Simulation summary

According to r2SCAN+rVV10, Zr₂Te₂Se (space group P3̄m1) has a permittivity at 633 nm (ε1) of 7.4 and a permittivity at 633 nm (ε2) of 19.

According to r2SCAN, Y₂CuAuGe₂ (space group P3m1) has a permittivity at 633 nm (ε1) of 6.2 and a permittivity at 633 nm (ε2) of 42.

At the r2SCAN level, Y₃Ni₃In (space group Cmcm) shows a permittivity at 633 nm (ε1) of -3.4 and a permittivity at 633 nm (ε2) of 18.

According to r2SCAN, Er₃Pt₂Ga₉ (space group Immm) has a permittivity at 633 nm (ε1) of 4.1 and a permittivity at 633 nm (ε2) of 25.